{"formula": "YCo3ZnB", "sg": "P6/mmm", "xc": "r2SCAN", "field gradient Vzz (Co) [×10²¹ V/m²]": 2.90, "field gradient's asymmetry (Co)": 0.67, "quadrupole coupling size (Co) [MHz]": 29.5, "highest NQR line (Co) [MHz]": 6.02, "field gradient Vzz (Zn) [×10²¹ V/m²]": -4.96, "field gradient's asymmetry (Zn)": 0.00}
{"formula": "RbCaInCl4", "sg": "I4mm", "xc": "r2SCAN+rVV10", "field gradient Vzz (Rb) [×10²¹ V/m²]": -3.10, "field gradient's asymmetry (Rb)": 0.00, "quadrupole coupling size (Rb) [MHz]": 10.0, "highest NQR line (Rb) [MHz]": 5.01, "field gradient Vzz (Ca) [×10²¹ V/m²]": 0.59, "field gradient's asymmetry (Ca)": 0.00}
{"formula": "NiTi6N4", "sg": "Cmcm", "xc": "r2SCAN", "field gradient Vzz (Ni) [×10²¹ V/m²]": 5.04, "field gradient's asymmetry (Ni)": 0.93, "quadrupole coupling size (Ni) [MHz]": 19.8, "highest NQR line (Ni) [MHz]": 11.2}
{"formula": "Rh4Sn3Sb", "sg": "Pm", "xc": "r2SCAN", "field gradient Vzz (Sb) [×10²¹ V/m²]": 8.14, "field gradient's asymmetry (Sb)": 0.90, "quadrupole coupling size (Sb) [MHz]": 107, "highest NQR line (Sb) [MHz]": 28.8}
{"formula": "CsHgScTe3", "sg": "Cmcm", "xc": "r2SCAN+rVV10", "field gradient Vzz (Cs) [×10²¹ V/m²]": 5.13, "field gradient's asymmetry (Cs)": 0.08, "quadrupole coupling size (Cs) [MHz]": 0.426, "highest NQR line (Cs) [MHz]": 0.091, "field gradient Vzz (Sc) [×10²¹ V/m²]": 2.39, "field gradient's asymmetry (Sc)": 0.20}
{"formula": "CuNiAlF6", "sg": "P-31c", "xc": "r2SCAN+U", "field gradient Vzz (Cu) [×10²¹ V/m²]": -0.125, "field gradient's asymmetry (Cu)": 0.00, "quadrupole coupling size (Cu) [MHz]": 0.666, "highest NQR line (Cu) [MHz]": 0.333, "field gradient Vzz (Ni) [×10²¹ V/m²]": 0.52, "field gradient's asymmetry (Ni)": 0.00}
{"formula": "Ta4Co3", "sg": "P6/mmm", "xc": "r2SCAN", "field gradient Vzz (Co) [×10²¹ V/m²]": -7.34, "field gradient's asymmetry (Co)": 0.19, "quadrupole coupling size (Co) [MHz]": 74.6, "highest NQR line (Co) [MHz]": 15.9}
{"formula": "Cs2RbVO4", "sg": "P21/m", "xc": "r2SCAN", "field gradient Vzz (Rb) [×10²¹ V/m²]": -6.04, "field gradient's asymmetry (Rb)": 0.02, "quadrupole coupling size (Rb) [MHz]": 19.5, "highest NQR line (Rb) [MHz]": 9.74, "field gradient Vzz (V) [×10²¹ V/m²]": -1.21, "field gradient's asymmetry (V)": 0.60}